Simulation summary

Lu₂RuO₅ in Cm, #8 by DFT (r2SCAN) => unit cell volume 777.0 Å³, number of formula units Z 8
alpha-magnesium metal by vdW-DF2 => unit cell volume (2 atoms) 45.72 Å³
BaMg₂As₂ in I4/mmm, #139 by DFT (r2SCAN) => cell volume (Z = 2) 258.9 Å³, volume per atom 25.89 Å³
Y₃Pt₂AuIn₃ in P6̄2m, #189 by hybrid DFT (HSE06) => unit cell volume 197.5 Å³, number of atoms in the cell 9, volume per atom 21.94 Å³